Simulation summary

r²SCAN+U predicts that CrPa(PO4)2 in C2/m has a heat of formation of -2.76 eV atom⁻¹.
PBEsol predicts that YPtZnAl2 in I4mm has a heat of formation of -0.77 eV atom⁻¹.
PBEsol gives Mn2SbVO6 in P21/c (remark: not the ground state) a heat of formation of -1.56 eV atom⁻¹.
r²SCAN gives TaMoS3Se in Pmc21 (remark: doubtful: it includes the strain energy of another functional's geometry) a heat of formation of -1.04 eV atom⁻¹.
When Sc2O3 (Ia-3) is measured, the formation enthalpy is -1909.9 kJ/mol, or -3.959 eV/atom (298 K). PBE gives cubic Sc2O3 in Ia-3 a heat of formation of -3.55 eV atom⁻¹.
HSE06 gives GaAl3As4 in P-43m a heat of formation of -0.57 eV atom⁻¹.
r²SCAN+rVV10 predicts that C2H8Cl2N4O2Zn in P-1 has a heat of formation of -0.73 eV atom⁻¹.
r²SCAN predicts that La3Rh2Ir7 in R-3m has a heat of formation of -0.61 eV atom⁻¹.
r²SCAN gives Nb6CoAs2 in P-62m a heat of formation of -0.42 eV atom⁻¹.
r²SCAN gives La2NiIr3P4 in P-4m2 a heat of formation of -1.10 eV atom⁻¹.
PBEsol gives YGaGe in P2/m (superlattice, 1/1 stacking) a heat of formation of -0.64 eV atom⁻¹.
r²SCAN gives SmAl2C2 in P63/mmc a heat of formation of -0.40 eV atom⁻¹.
HSE06 predicts that Y3Ru2Zn in P4/mmm (remark: doubtful: it includes the strain energy of another functional's geometry) has a heat of formation of -0.46 eV atom⁻¹.
r²SCAN predicts that HfVCo in Amm2 has a heat of formation of -0.19 eV atom⁻¹.
r²SCAN predicts that KLiF2 in C2/m has a heat of formation of -2.95 eV atom⁻¹.
vdW-DF-cx gives WNi2 in Immm a heat of formation of -0.11 eV atom⁻¹.